DFT results

According to r2SCAN-L, B₄N₃P (space group No. 156) has a formation energy of -0.62 eV per atom.

At the MS-B86bl level, a Hf_Zr center (13-fold site) in ScZr₂Fe (space group No. 99) (1 out of 16) shows a density of states within about 0.4 eV of the Fermi level of 0.856 states/eV per atom.

At the r2SCAN+rVV10 with HSE06 band edges level, a bilayer with CH on top of molybdenum diselenide (remark: this method failed a lab check: barrier for holes) shows a hole barrier from the lower sheet into the upper of -0.214 eV.

At the r2SCAN with HSE06 band edges level, a Va_O center in orthorhombic-I ZrO₂ (Wyckoff position 8c at (0.13, 0.71, 0.37)) (remark: further charges may be stable) shows an emission width at 300 K (hole capture at charge +1) of 0.63 eV.

According to r2SCAN+rVV10, a hexagonal magnesium(101̄0)/A15 Nb₃Te(100) junction has a work of separation of 2.30 J/m², a shortest distance across of 2.78 Å and a contact potential of -0.219 eV.

According to DFT (r2SCAN), Hf₃Pt₁₂Cu (space group No. 123) has a states at the Fermi level of 0.55 per eV per atom.

According to DFT (r2SCAN), a small hole polaron in SrLa₂S₂F₄ (space group No. 139) has a trapping energy of 0.34 eV, a level above valence band of 1.22 eV and a distortion energy of 0.88 eV.

At the r2SCAN+rVV10 level, amorphous Ti57Si29Ta14 oxide (remark: a learned potential made the glass) shows a density of 3.94 g/cm³.

According to r2SCAN+rVV10 with HSE06 band edges, Cd vacancy in Ag2CdSiSe4 (space group I-42m) (in the growth that favours it most) (remark: further charges may be stable) has a formation energy with Fermi level at valence band top (charge +2) of 1.77 eV, a formation energy with Fermi level at valence band top (charge 0) of 1.45 eV and a formation energy with Fermi level at valence band top (charge -2) of 2.04 eV.

According to r2SCAN+U, Sr₂CoTiO₆ (space group No. 225) has a calculated least direct gap of 0.95 eV.

At the r2SCAN with HSE06 band edges level, SiGe(110) covered by YGe shows an electron barrier of 0.727 eV and a hole barrier of 0.308 eV.

According to DFT (r2SCAN), Ca₅Y₃Mn₃Ti₅O₂₄ (space group No. 1) has a bulk modulus of 172 GPa.

According to DFT (r2SCAN), La₂Pt₄ZnGa₃ (space group No. 115) has a width of hyperbolic range of 0.00 eV and a mean interband ε2 from 800 to 2500 nm of 39.

According to DFT (r2SCAN), YAgGa5 (space group P4/mmm) has a field gradient Vzz (Y) of -1.31 ×10²¹ V/m², a field gradient's asymmetry (Y) of 0.00, a field gradient Vzz (Ag) of -0.24 ×10²¹ V/m² and a field gradient's asymmetry (Ag) of 0.00.

At the DFT (r2SCAN) level, BaSnF₆ (space group No. 166) shows a bulk modulus of 57 GPa.

At the DFT (r2SCAN) level, MgPt2O6 (space group P-31m) shows a reflectance (450 nm) of 20 %, a reflectance (550 nm) of 17 %, a reflectance (633 nm) of 15 % and a reflectance (650 nm) of 16 %.

According to DFT (r2SCAN), Cs₂Ti₆O₁₃ (space group No. 12) has an energy above hull of 3 meV/atom, a cohesive energy of 6.32 eV/atom and a density of 4.47 g/cm³.

According to DFT-PBEsol, K2AlInTe4 (space group I-42m) has a static dielectric constant of 11.0.

At the r2SCAN+rVV10 level, amorphous Si55K30Na15 oxide (remark: a learned potential made the glass; this method failed its lab check; its conductivities tend to be low) shows a Allen-Feldman thermal conductivity (100 K) of 0.361 W/(m K), a Allen-Feldman thermal conductivity (150 K) of 0.458 W/(m K), a Allen-Feldman thermal conductivity (200 K) of 0.521 W/(m K), a Allen-Feldman thermal conductivity (250 K) of 0.565 W/(m K), a Allen-Feldman thermal conductivity (400 K) of 0.646 W/(m K) and a Allen-Feldman thermal conductivity (500 K) of 0.676 W/(m K).

According to SevenNet-l3i5 (machine-learned potential), BaAgN2 (space group P4/mmm) has a lowest optical phonon at the zone centre (negative if imaginary) of 65.70 cm⁻¹.

According to r2SCAN+rVV10, Rb₂AgNbTe₄ (space group No. 70) has an energy above hull of 0.0 meV/atom, a cohesive energy of 3.47 eV/atom, a density of 4.90 g/cm³ and a formation energy with spin-orbit coupling of -0.765 eV/atom.

At the DFT-PBEsol level, TiP-type HfAs (space group No. 194) ((0001)-plane biaxial strain: +3%) (remark: doubtful: two programs disagree under PBEsol) shows an extinction coefficient at 589 nm of 2.454.

According to PBEsol+U, Ca3CuRhO6 (space group C2/c) has a highest polar longitudinal frequency of 639 cm-1.

At the PET-MAD-S 1.6 (machine-learned potential) level, CGeSi8 (space group R3m) (remark: without LO-TO splitting) shows a highest zone-center phonon frequency of 756 cm⁻¹.

At the DFT (r2SCAN) level, Sc₂GeSe (space group No. 166) shows a volume of 20.9 Å³ per atom.

At the DFT (r2SCAN) level, Fe3Co (space group P4/nmm) shows a states at the Fermi level per eV per atom of its element (Fe 3d) of 0.41 and a states at the Fermi level per eV per atom of its element (Co 3d) of 0.26.

According to DFT (r2SCAN), Li2SO4·H2O (space group P21) has an electron Frohlich coupling of 3.11, an electron polaron binding of 221 meV, an electron polaron mass of 1.2 m_e, a hole Frohlich coupling of 16.7 and a mean longitudinal polar phonon of 68 meV.

According to r2SCAN + SOC, Cs₂MgGeBr₆ (space group No. 225) has a valence spin splitting of 0.00 meV, a valence spin splitting coefficient α of 0.00 eV Å, a conduction spin splitting of 0.00 meV and a conduction spin splitting coefficient α of 0.00 eV Å.

According to r2SCAN+rVV10, Y5SiTe5 (space group C2/m) (remark: metallic, and in good metals electrons carry most of the heat) has a bulk over shear modulus of 1.54, a longitudinal sound speed of 4.30 km/s, a transverse sound speed of 2.54 km/s, a mean sound speed of 2.81 km/s, a Debye temperature of 268 K and a minimum lattice thermal conductivity of 0.53 W/(m K).

At the r2SCAN + SOC level, electron carriers in Sr₆CaZr(BO₃)₆ (space group No. 148) (remark: The electrons are so heavy that they may hop rather than move in bands, which the calculation assumes) shows a Seebeck coefficient at 900 K (doping 1e+18 per cm³) of -793 μV/K, a Seebeck coefficient at 900 K (doping 1e+19 per cm³) of -594 μV/K, a Seebeck coefficient at 900 K (doping 1e+20 per cm³) of -396 μV/K and a Seebeck coefficient at 900 K (doping 1e+21 per cm³) of -194 μV/K.

At the r2SCAN+rVV10 level, NiTi4Te8 (space group C2/m) shows a mean Bader basin volume (Ni) of 12.8 Å³, a mean Bader basin volume (Ti) of 11.0 Å³ and a mean Bader basin volume (Te) of 32.6 Å³.

According to DFT (r2SCAN), ScRhSi (space group Pnma) has a mean Bader charge (Sc) of 1.61 e, a mean Bader charge (Rh) of -1.41 e and a mean Bader charge (Si) of -0.20 e.